Calculated properties

Na₂CrO₄ (#63) by r2SCAN → cell volume 378.6 Å³, number of atoms in the cell 28
face-centered cubic Pd by PBE → volume of the conventional unit cell (4 atoms) 61.31 Å³
B4 ZnO by PBEsol → cell volume (4 atoms) 47.16 Å³, volume per atom 11.79 Å³
PdAg₂ (#12) by EAM (force field) → conventional cell volume (Z = 4) 193.2 Å³
Li₄CuNCl₂ (#71) by r2SCAN+D3(BJ) → volume of the unit cell (Z = 2) 241.3 Å³, volume per atom 15.08 Å³
ordered Cs₀.₅Rb₀.₅Au (#38) by r2SCAN → unit cell volume 305.5 Å³, number of atoms in the cell 8
Si₈GeC₅Sn₂ (#156) by PBE → cell volume V (Z = 1) 245.8 Å³
Sc2SbSe (R-3m) by r2SCAN → unit cell volume (hexagonal axes, 12 atoms) 274.1 Å³
Ag₂BiSe₂ (#164) by r2SCAN → volume of the conventional unit cell 122.3 Å³, number of formula units Z 1
Ag₂PbSiTe₄ (#121) by MACE-MPA-0 (machine-learned potential) → conventional cell volume (Z = 2) 556.1 Å³
Sr₂Al₃ (#43) by r2SCAN → unit cell volume (Z = 8) 1118 Å³
MnGeI₄ (#12) by LDA → unit cell volume (12 atoms) 389.7 Å³
LuSc₃C₂F₄ (#8) by PET-MAD-S 1.6+D3(BJ) (machine-learned potential) (remark: doubtful: it relaxed to a cell whose proportions differ from the given one's by over 8%) → unit-cell volume 249.8 Å³, number of formula units Z 2, volume per atom 12.49 Å³
V2SiN2S2 (P-6m2) by PET-MAD-S 1.6 (machine-learned potential) → volume of the unit cell (Z = 1) 80.36 Å³, volume per atom 11.48 Å³
RbK₂MnCl₆ (#14) by r2SCAN+U+rVV10 → volume of the unit cell (20 atoms) 570.4 Å³
Cs3NdSm2Te6 (C2/m) by r2SCAN+rVV10 → volume of the unit cell (Z = 2) 970.6 Å³, volume per atom 40.44 Å³
InGa₂Al (#47) by r2SCAN → unit-cell volume 78.96 Å³, number of formula units Z 1
CaMg2VO4 (Cmmm) by PBEsol (remark: not the ground state) → unit cell volume 167.6 Å³, number of atoms in the cell 16, volume per atom 10.48 Å³
K₃Ag₃Bi₂ (#166) by r2SCAN+rVV10 → volume of the unit cell (hexagonal axes) 744.2 Å³, number of atoms in the cell 24, volume per atom 31.01 Å³
Sr₃Sc₂O₅S (#123) by r2SCAN → volume of the conventional unit cell (Z = 1) 178.7 Å³
AuBiNb2O6 (Pmm2) by PBEsol → unit cell volume 129.8 Å³, number of formula units Z 1
PdGe2 (I4/mcm) by PBEsol → volume of the unit cell 197.8 Å³, number of formula units Z 4
HfCd3 (I4/mmm) by RPBE → cell volume V 177.9 Å³, number of formula units Z 2
Hf4C2BiSe (P-6m2) by r2SCAN → cell volume V (8 atoms) 136.0 Å³, volume per atom 17.00 Å³